DFT results

amorphous Ge$_{26}$Se$_{57}$S$_{17}$; r2SCAN+rVV10 (remark: a learned potential made the glass; this method failed its lab check; its conductivities tend to be low); Allen-Feldman thermal conductivity at 300 K 0.143 W/(m K); thermal diffusivity at 300 K 0.111 mm²/s